Calculated properties

Task: estimate the r2SCAN meta-GGA result for La3Rh3Ga (Cmcm).
Answer: absorption of a small sphere in water (400 to 700 nm) 14 μm²/μm³ and absorption of a small sphere in water (700 to 1350 nm) 5.7 μm²/μm³

Task: estimate the r2SCAN meta-GGA result for Sr5MgAg2 (I4/mcm).
Answer: energy of formation -0.2 eV/atom

Task: estimate the r2SCAN meta-GGA result for Al7AuLa2 (P4mm, #99).
Answer: reflectance (450 nm) 59 %, reflectance (550 nm) 60 %, reflectance (633 nm) 61 % and reflectance (650 nm) 61 %

Q: What does r2SCAN meta-GGA give for a randomly substituted solid solution of YNiSb0.743Bi0.257 (F-43m, #216)?
A: The mixing energy is 0.9 meV/atom, the interaction parameter is 0.014 eV per shared site, the density is 7.53 g/cm³ and the volume above Vegard's law is 0.0 %.

Q: What does r²SCAN+rVV10 give for Sc2Te2Se (R-3m, #166)?
A: The computed band gap is 0.4 eV.

Q: What does r2SCAN meta-GGA give for Zr4Si3GeTe2Se2 (Fmm2)?
A: The density is 6.103 g/cm³, the mean distance to the nearest neighbour is 2.739 Å, the lattice constant a is 7.295 Å, the lattice constant b is 7.297 Å, the lattice constant c is 19.11 Å and the mean distance from Si to its 8 nearest neighbours is 2.699 Å.

Q: What does r²SCAN+rVV10 give for Mg3TiO5 (R-3m)?
A: The density is 3.63 g/cm³, the energy above competing phases is 11 meV/atom and the cohesive energy is 5.90 eV/atom.

Q: What does r²SCAN+rVV10 shifted to the HSE06 gap give for HgCd3S4 (Pmn21)?
A: The refractive index at long wavelengths is 2.40, the electronic permittivity is 5.75, the refractive index at 589 nm is 2.63, the birefringence at long wavelengths is 0.008, the birefringence at 589 nm is 0.039 and the onset of direct absorption at 1 per μm is 1.79 eV.

Q: What does PET-OMat-S (machine-learned potential) give for Mo5Ta3 (Amm2, #38)?
A: The lowest optical phonon at the zone centre (negative if imaginary) is 115.2 cm⁻¹.

Q: What does r²SCAN+rVV10 give for NiAs-type ScTe (P6_3/mmc, #194)?
A: The rms displacement at 298 K (Sc, c) is 0.086 Å, the rms displacement at 298 K (Sc, perpendicular to c) is 0.104 Å, the rms displacement at 298 K (Te, c) is 0.088 Å and the rms displacement at 298 K (Te, perpendicular to c) is 0.085 Å.

Task: estimate the MS-B86bl result for Ir8HfMg3 (P3m1, #156) (remark: doubtful: it includes the strain energy of another functional's geometry).
Answer: energy of formation -0.4 eV/atom

Q: What does r²SCAN+rVV10 give for a (001) slab of In4Se5S (C2/m, #12) (a half layer of Se termination above Se and In)?
A: The surface energy is 0.4 J/m2.

Task: estimate the HSE06 hybrid DFT result for Y4Sr3S8 (C2/m, #12).
Answer: computed band gap 0.0 eV

Task: estimate the GGA-PBEsol result for Cu2Nb (Fd-3m, #227) (remark: doubtful).
Answer: net moment 0.2 μB/atom

Q: What does r²SCAN+rVV10 give for a (001) slab of PdBi10O9Br10 (P-4, #81)?
A: The surface energy is 0.2 J/m2.

Task: estimate the r²SCAN + SOC result for electrons in LiAlSiO4·H2O (Pna21).
Answer: Seebeck coefficient at 600 K (doping 1e+18 per cm³) -498 μV/K, Seebeck coefficient at 600 K (doping 1e+19 per cm³) -302 μV/K and Seebeck coefficient at 600 K (doping 1e+20 per cm³) -127 μV/K